Q: What does DFT-r2SCAN give for dolomite CaMgC2O6 (R-3)?
A: The theoretical E_g^dir is 6.163 eV.

Q: What does DFT-r2SCAN give for LiTaIrIn (F-43m)?
A: The theoretical E_g^dir is 1.619 eV.

Task: estimate the TPSS result for BeO (P6₃/m).
Answer: theoretical E_g^dir 6.947 eV
Experiment gives BeO (P63mc) a band gap of 10.4 eV.

Task: estimate the GW (G0W0 from HSE06) result for SnSi₃ (R3m) (+0.8% biaxial strain in the (0001) plane).
Answer: theoretical E_g^dir 1.075 eV